Calculated properties

Calculations on InCa₂Ge₂ (P4/mbm) with r2SCAN, with independent particles yield an extinction coefficient κ of the film at a wavelength of 365 nm of 2.75 and a film refractive index at 365 nm of 2.17. With r2SCAN, with independent particles, we obtain for MnP-type RuP an extinction coefficient κ of the film at a wavelength of 365 nm of 2.28 and a film refractive index at 365 nm of 3.33. Calculations on FeCuO₃ (C2/m) with r2SCAN+U with the gap of HSE06, with independent particles yield an extinction coefficient κ of the film at a wavelength of 365 nm of 1.82 and a film refractive index at 365 nm of 1.75. With r2SCAN with the gap of HSE06, with independent particles, we obtain for MnCs₃H₅ (I4/mcm) an extinction coefficient κ of the film at a wavelength of 365 nm of 0.00 and a film refractive index at 365 nm of 1.92. With r2SCAN, with independent particles, we obtain for OsRuLaB₂ (F222) an extinction coefficient κ of the film at a wavelength of 365 nm of 2.52 and a film refractive index at 365 nm of 3.07. Calculations on AgSbTe2 (R-3m) with r2SCAN+rVV10, with independent particles yield an extinction coefficient κ of the film at a wavelength of 365 nm of 3.90 and a film refractive index at 365 nm of 1.00. With r2SCAN, with independent particles, we obtain for Ho₃AsS₂ (Immm) an extinction coefficient κ of the film at a wavelength of 365 nm of 0.87 and a film refractive index at 365 nm of 2.48.